Computed values

formula	symmetry	theory	result
AgIn3Sb2Te2	P-4m2	HSE06	calculated Eg^dir 0.45 eV; calculated Eg^SOC 0.22 eV
orthorhombic ScSbTe3	Pnma	HSE06	calculated band-gap energy 1.15 eV